First-principles data

Task: estimate the HSE06 result for the (110) HfFePtAl surface (F4̄3m, No. 216) (4.4 Å slab).
Answer: density of states within about 0.2 eV of the Fermi level 0.372 states/eV per atom and largest spin moment on one atom 2.804 μB